DFT results

AlLuO$_{3}$ (P6$_{3}$/mmc) by hybrid DFT (HSE06) → E$_{form}$ -3.36 eV atom⁻¹
Zn$_{2}$PtPd$_{3}$Ca$_{4}$ (C2) by DFT (PBEsol) → E$_{form}$ -0.71 eV atom⁻¹
RhSn10Ge4SbO32 (Cm) by hybrid DFT (HSE06) → E$_{form}$ -1.59 eV atom⁻¹
Pa$_{2}$In$_{2}$S$_{5}$ (Cmce) by r2SCAN+rVV10 → E$_{form}$ -1.34 eV atom⁻¹